Computed values

With DFT-PBEsol, we obtain for HgZn3S3Te (R3m) (-0.8% strain applied along the [1-100] axis) (remark: doubtful: the cells may differ in a second way, such as a distortion that only some of them made, so their differences needn't come from the stated change; without LO-TO splitting) a highest phonon wavenumber at q = 0 (without LO–TO splitting) of 321 1/cm.